First-principles data

AlB3P4 [P-43m]
functional: PBEsol
density: 2.780 g/cm3
average nearest-neighbor distance: 2.050 Å
a: 4.784 Å
B–neighbour distance averaged over the 4 closest atoms: 2.025 Å
Al–neighbour distance averaged over the 4 closest atoms: 2.228 Å

lanthanum cobalt boride (LaCo12B6) [R-3m, #166], double counting: fixed, kelvin: 600
functional: PBEsol+DMFT at 600 K with a fixed double counting, paramagnetic
energy gap from paramagnetic DMFT: 0.0 eV
mass enhancement m*/m from DFT+DMFT: 1.6
Sommerfeld coefficient γ per formula unit from DMFT: 116.0 mJ/(mol K²)
DMFT long-time local moment along one axis in the paramagnetic state, maximum over sites: 0.4 μ_B
largest single-axis instantaneous local moment from dynamical mean-field theory: 1.50 μ_B

titanium indium boride (Ti2InB2) [P-6m2, #187]
functional: r2SCAN+rVV10
spectral width of the hyperbolic region: 0.00 eV
CIELAB chroma C*_ab: 5
L* value: 73
a* (redness/greenness): 5
CIE b*: -2
lowest principal plasma energy: 2.20 eV

Ba2AsBr [R-3m]
functional: PBE
calculated VBM–CBM gap: 1.25 eV

VNiP [Pnma]
functional: PBE
heat of formation: -0.78 eV atom⁻¹

rubidium thallium tungsten oxide (RbTlW2O8) [P-3m1, #164]
functional: HSE06
calculated direct band gap: 4.95 eV
density: 5.41 g/cm3
decomposition energy (negative if stable): 6 meV/atom

lithium vanadium oxide (Li5V4O9) [P1, #1]
functional: r2SCAN+U
density: 4.10 g/cm3
decomposition energy (negative if stable): 25 meV/atom

TcO(SO4)·H2O [P-1, #2]
functional: r2SCAN
calculated direct band gap: 1.19 eV